Calculated properties

Calculations on Ga$_{6}$HfV$_{5}$ (Cmmm) with DFT (r2SCAN) yield a magnetic moment per atom of 0.00 μ_B/atom.